Computed values

Formula  Space group  Theory  Electronic heat capacity coefficient γ [mJ/(mol K²)]
HfTaV2C4  C2/m, No. 12  PBEsol+DMFT  10.520